First-principles data

Formula & Space group & Method & Majority-minus-minority spin polarisation of the current [%] & Lowest intraband plasma frequency over all polarization directions [eV] & Intraband plasma frequency maximised over crystal directions [eV] & ρ × λ [10⁻¹⁶ Ω m²] & ρ × λ (best axis) [10⁻¹⁶ Ω m²] & ρλ figure of merit along the least favorable axis [10⁻¹⁶ Ω m²] \\
\hline
Zr14CoNi2Cu17 & P1 & r2SCAN & -12 & 1.13 & 1.44 & 38.7 & 32.1 & 47.7 \\